Simulation summary

YAlO₃ (Pnma) | optB88-vdW | cell volume V (20 atoms) 209.4 Å³